{"compound": "In2CN2O2", "space_group": "P6_3/mmc, no. 194", "method": "MACE-MPA-0 (machine-learned potential)", "unit cell volume [Å³]": 181.1, "number of formula units Z": 2}
{"compound": "ScIn3S6", "space_group": "P3m1, no. 156", "method": "r2SCAN+rVV10", "unit cell volume [Å³]": 1866, "number of atoms in the cell": 80, "volume per atom [Å³]": 23.32}